{"compound": "NiPtAl2", "space_group": "No. 123", "method": "r2SCAN+rVV10", "volume of the conventional unit cell [Å³]": 52.40, "number of atoms in the cell": 4}
{"compound": "LaY2ScO6", "space_group": "No. 8", "method": "r2SCAN+D3(BJ)", "volume of the conventional unit cell (20 atoms) [Å³]": 272.8}
{"compound": "fluorite magnesium fluoride", "space_group": "No. 225", "method": "PBEsol", "volume of the conventional unit cell (Z = 4) [Å³]": 121.1}
{"compound": "RbAg2RhF6", "space_group": "No. 148", "method": "SevenNet-l3i5 (machine-learned potential)", "volume of the conventional unit cell (hexagonal axes) [Å³]": 527.0, "number of atoms in the cell": 30, "volume per atom [Å³]": 17.57}
{"compound": "BiPb2TaO6", "space_group": "No. 25", "method": "PET-OMat-S (machine-learned potential)", "volume of the conventional unit cell (10 atoms) [Å³]": 176.3}
{"compound": "Mg3CoO4", "space_group": "No. 221", "method": "r2SCAN+U+rVV10", "volume of the conventional unit cell [Å³]": 74.56, "number of atoms in the cell": 8, "volume per atom [Å³]": 9.320}
{"compound": "TaNiH", "space_group": "Amm2", "method": "PBE", "volume of the conventional unit cell [Å³]": 61.67, "number of atoms in the cell": 6}
{"compound": "ordered Al0.5Ga1.5GeO5", "space_group": "No. 8", "method": "MACE-MPA-0+D3(BJ) (machine-learned potential)", "volume of the conventional unit cell (32 atoms) [Å³]": 341.3}
{"compound": "Mo3Se2Br2", "space_group": "No. 2", "method": "r2SCAN+rVV10", "volume of the conventional unit cell [Å³]": 316.1, "number of atoms in the cell": 14}
{"compound": "TaV2Mo5", "space_group": "No. 139", "method": "r2SCAN+SOC", "volume of the conventional unit cell [Å³]": 244.6, "number of formula units Z": 2, "volume per atom [Å³]": 15.29}
{"compound": "CuAu-ordered AlGaAs2", "space_group": "P-4m2", "method": "LDA", "volume of the conventional unit cell [Å³]": 88.44, "number of atoms in the cell": 4}
{"compound": "Hg3Se2Br2", "space_group": "C2/m", "method": "PBE+D3", "volume of the conventional unit cell (Z = 8) [Å³]": 1628, "volume per atom [Å³]": 29.07}